Calculated properties

Ta3Ni4Si4 in Immm by DFT-r2SCAN → total spin moment per formula unit 0.00 μB
magnesium manganese oxide (MgMnO<sub>4</sub>) in C222<sub>1</sub> by r2SCAN+U → total spin moment per formula unit 1.00 μB
rubidium barium manganese oxide (RbBaMnO<sub>4</sub>) in Pnma by r2SCAN+U (remark: the magnetic order is undecided) → total spin moment per formula unit 2.00 μB
barium zinc oxide (Ba<sub>2</sub>Zn<sub>5</sub>O<sub>7</sub>) in Pmn2<sub>1</sub> by DFT-r2SCAN → total spin moment per formula unit 0.00 μB
Nb-Mn-Pd compound Nb<sub>3</sub>Mn<sub>2</sub>Pd in I4<sub>1</sub>/amd by DFT-r2SCAN → total spin moment per formula unit 0.00 μB
Hf<sub>13</sub>N<sub>12</sub>Te<sub>12</sub> in P2/m by DFT-r2SCAN → total spin moment per formula unit 0.00 μB
Fe-Co-Ni-Pd compound FeCo<sub>6</sub>NiPd in Cm by SCAN+rVV10 (remark: another spin order may be lower) → total spin moment per formula unit 15.03 μB
Nb-Fe compound NbFe in Pm-3m by DFT-r2SCAN → total spin moment per formula unit 1.09 μB
Ni9Al2Ga in P4/mmm by TASK → total spin moment per formula unit 2.71 μB
HfSbSiSe6 in Cm by r2SCAN+rVV10 → total spin moment per formula unit 0.00 μB
CoAlSb2Se6 in Pmc21 by r2SCAN+rVV10 → total spin moment per formula unit 0.00 μB
Zr-Fe-Zn compound Zr<sub>3</sub>FeZn<sub>2</sub> in P4/mmm by DFT-r2SCAN → total spin moment per formula unit 0.00 μB
1T-CrTe<sub>2</sub> in P-3m1 by LAK (remark: in its own antiferromagnetic order) → total spin moment per formula unit 0.00 μB
HfFe2In in P4/mmm by r2SCAN+SOC (remark: another spin order may be lower) → total spin moment per formula unit 2.82 μB
DySbTe<sub>3</sub> in R3m by rev-vdW-DF2 (remark: 4f moments left out) → total spin moment per formula unit 0.00 μB
Bi<sub>2</sub>FeSbO<sub>8</sub> in Cmmm by r2SCAN+U → total spin moment per formula unit 4.18 μB
BaBi4Sn4O15 in Cmc21 by DFT-r2SCAN → total spin moment per formula unit 0.00 μB
Mg-W-Rh compound MgWRh<sub>2</sub> in I4/mmm by DFT-r2SCAN → total spin moment per formula unit 0.00 μB
CuSiO3 in R3c by DFT-r2SCAN (remark: another spin order may be lower) → total spin moment per formula unit 1.0 μB
RbCl in Pm-3m by r2SCAN0 → total spin moment per formula unit 0.00 μB
BaZn(SeO<sub>3</sub>)<sub>2</sub> in R-3 by DFT-PBE → total spin moment per formula unit 0.00 μB
Zn<sub>2</sub>GaO<sub>3</sub>F in P4<sub>1</sub> by DFT-r2SCAN → total spin moment per formula unit 0.00 μB
vanadium hydride (V<sub>2</sub>H) in P4<sub>2</sub>/nmc by DFT-r2SCAN → total spin moment per formula unit 0.00 μB
yttrium chromium iodide (YCrI) in P-3m1 by r2SCAN+rVV10 → total spin moment per formula unit 0.00 μB